First-principles data

rhombohedral Tl3HfSb3Se8 [R-3m]
functional: r2SCAN+rVV10
Bader partial charge averaged over Tl sites: 0.57 e
Bader partial charge averaged over Hf sites: 2.07 e
Bader partial charge averaged over Sb sites: 1.06 e
Bader partial charge averaged over Se sites: -0.87 e

orthorhombic BaGeN2 [Cmce]
functional: r2SCAN
Bader partial charge averaged over Ba sites: 1.48 e
Bader partial charge averaged over Ge sites: 1.95 e
Bader partial charge averaged over N sites: -1.72 e